First-principles data

TaRu6Ga5 in Cmmm | DFT-r2SCAN | occupation n_5d per Ta atom: 3.6 | barycentre of the filled part of the Ta 5d band referenced to the Fermi energy: -3.25 eV | occupation n_4d per Ru atom: 7.4 | barycentre of the filled part of the Ru 4d band referenced to the Fermi energy: -2.22 eV | occupation n_4s per Ga atom: 1.0 | barycentre of the filled part of the Ga 4s band referenced to the Fermi energy: -7.47 eV
CdHgMg4S6 in P3m1 | DFT-PBEsol | bulk elastic modulus: 58 GPa
Cr6SnSi in R-3 | DFT-HSE06 | calculated band gap E_g: 0.00 eV
Li2AuGe in F-43m | DFT-r2SCAN (remark: metallic, and in good metals electrons carry most of the heat) | electronic thermal conductivity from the Wiedemann–Franz law at room temperature: 56 W m⁻¹ K⁻¹ | Pugh's ratio B/G: 2.07 | longitudinal elastic wave velocity (v_l): 3.84 km/s | speed of sound (transverse waves): 2.08 km/s | Debye velocity: 2.33 km/s | Debye temperature T_D: 282 K | κ_L,min: 0.74 W m⁻¹ K⁻¹
Fm-3m gold(100)/P4/nmm tin monoxide (001) | r²SCAN+rVV10 (remark: this method failed a lab check: work of separation) | work of separation: 1.17 J/m2
MnFe15 in Pm-3m | DFT-r2SCAN | calculated band gap E_g: 0.00 eV
Ga4BP5 in R3m, (11-20) surface, 3.7 Å film | DFT-HSE06 | E_vac − E_VBM: 6.02 eV
HfNb3P4 in Pm-3m | DFT-PBEsol | lowest zone-centre optic mode frequency (negative when imaginary): -98.11 1/cm
MgAuO2 in Cmmm | HSE06 with spin–orbit coupling | thermoelectric power of the undoped crystal at room temperature: 322 μV/K | thermoelectric power of the undoped crystal at 600 K: 191 μV/K | thermoelectric power of the undoped crystal at 900 K: 152 μV/K
Zr2TiSe4S2 in C2/m | r²SCAN-L (remark: doubtful: it includes the strain energy of another functional's geometry) | E_f: -1.49 eV per atom
Ru, [11-20] axis strained uniaxially by +1.5% | HSEsol | calculated band gap E_g: 0.00 eV [experiment: unstrained Ru (hexagonal, P63/mmc): band gap = 0 eV (a metal, no gap)]
Hf3Ti2Rh3 in P63/mcm | DFT-r2SCAN | DOS at E_F: 0.86 per eV per atom